We ran HSEsol on In4Se3S2 (space group C2/m) and found that its conventional cell volume is 432.4 Å³ and its number of formula units Z is 2.

When ruthenia (space group I41/amd) is calculated with DFT (PBEsol), the unit cell volume (Z = 4) is 142.0 Å³ and the volume per atom is 11.84 Å³.

We ran r2SCAN meta-GGA on Lu4CoGe8 (space group Pmm2) and found that its volume of the conventional unit cell is 247.3 Å³ and its number of atoms in the cell is 13.

When CsTiI3 (space group P63/mmc) is calculated with r2SCAN meta-GGA, the unit cell volume (10 atoms) is 409.2 Å³ and the volume per atom is 40.92 Å³.

We ran PET-MAD-S 1.6 (machine-learned potential) on chalcostibite copper antimony disulphide and found that its volume of the unit cell (Z = 4) is 335.0 Å³.

We ran AM05 on rhombohedral tetraboron carbide and found that its conventional cell volume (hexagonal axes) is 329.4 Å³, its number of atoms in the cell is 45 and its volume per atom is 7.320 Å³.

When MnOsF7 (space group P3m1) is calculated with r2SCAN+U, the cell volume is 146.5 Å³, the number of formula units Z is 1 and the volume per atom is 16.28 Å³.

We ran DFT (PBE) on sulvanite Cu3NbSe4 (space group P-43m) and found that its cell volume is 187.1 Å³, its number of atoms in the cell is 8 and its volume per atom is 23.39 Å³.

When body-centered cubic elemental tantalum is calculated with DFT-LDA, the cell volume V (2 atoms) is 34.44 Å³.

When TiSiTaC3 (space group C2221) is calculated with PET-OMAD-S (machine-learned potential), the cell volume (24 atoms) is 297.8 Å³.

When LuAlH6 (space group Fm-3m) is calculated with PBEsol+D3(BJ), the conventional cell volume is 418.6 Å³ and the number of formula units Z is 4.

We ran DFT (PBEsol) on PbSb3 (space group R-3m) and found that its unit-cell volume (hexagonal axes) is 733.2 Å³, its number of atoms in the cell is 24 and its volume per atom is 30.55 Å³.

We ran OFR2 on Pt3Ag2Cu (space group P-3m1) and found that its unit cell volume is 89.82 Å³, its number of atoms in the cell is 6 and its volume per atom is 14.97 Å³.

When BaAl2SiTe6 (space group P1) is calculated with HSEsol, the unit cell volume is 329.4 Å³, the number of formula units Z is 1 and the volume per atom is 32.94 Å³.

When Ruddlesden-Popper distrontium titanate is calculated with HSE06 hybrid DFT, the cell volume is 189.0 Å³, the number of formula units Z is 2 and the volume per atom is 13.50 Å³.

When Ta2VN3 (space group Amm2) is calculated with DFT (PBEsol), the volume of the unit cell is 119.2 Å³ and the number of atoms in the cell is 12.

We ran DFT (PBE) on ordered Sn0.4Ge0.6S (space group C2/m) and found that its unit-cell volume (20 atoms) is 445.5 Å³.

We ran DFT (PBEsol) on YAP (yttrium monoaluminate) and found that its cell volume V (20 atoms) is 202.6 Å³ and its volume per atom is 10.13 Å³.

We ran SevenNet-l3i5 (machine-learned potential) on La4BiSbO4 (space group Cmmm) and found that its unit cell volume is 470.2 Å³ and its number of atoms in the cell is 20.

When HfPt2Au (space group I4/mmm) is calculated with PET-MAD-S 1.6 (machine-learned potential), the volume of the unit cell (Z = 2) is 133.7 Å³.

When Sc5Ru4Sn (space group P4/mmm) is calculated with r2SCAN meta-GGA, the volume of the unit cell (Z = 1) is 175.0 Å³.

We ran PBE+D3(BJ) on CuPt-ordered GaP0.5As0.5 and found that its unit cell volume (hexagonal axes) is 262.6 Å³ and its number of atoms in the cell is 12.

When Re2C (space group P63/mmc) is calculated with RPBE, the unit cell volume (Z = 2) is 70.74 Å³.

When Zr2AlC (space group C2/m) is calculated with BEEF-vdW, the cell volume V is 138.7 Å³ and the number of atoms in the cell is 8.